Calculated properties

Al1 Au1 Si1 Te4 [#82], temperature: 600, bands: hse06, carriers: holes, doping: 19 | AMSET without the carriers' screening of phonons (r²SCAN's bands fitted to HSE06's, with spin-orbit coupling) | mobility of holes at 600 K by AMSET: 102 cm²/(V s) | mobility of holes at 600 K by AMSET along the second-best axis: 110 cm²/(V s) | share of polar phonons in the pure crystal's scattering of holes at 600 K: 91 % | rate at which polar phonons scatter holes in the pure crystal at 600 K: 36.1 per ps | mobility with 10¹⁹ holes per cm³ at 600 K by AMSET: 66 cm²/(V s) | conductivity with 10¹⁹ holes per cm³ at 600 K by AMSET: 106 S/cm